rhombohedral LiLaO2 in R-3m by r2SCAN → unit-cell volume (hexagonal axes) 214.4 Å³, number of atoms in the cell 12